Calculated properties

GGA-PBEsol run on AuMnS2 (C2/c) finished: volume of the conventional unit cell (16 atoms) = 261.7 Å³
rigid-ion Morse (force field) run on TiSn2O6 (P-31m) finished: volume of the conventional unit cell = 101.8 Å³, number of atoms in the cell = 9
r²SCAN run on ErSi (Cmcm) finished: volume of the conventional unit cell = 166.6 Å³, number of atoms in the cell = 8
r2SCAN+rVV10 run on NdTh4As5 (I4/m) finished: volume of the conventional unit cell (20 atoms) = 539.6 Å³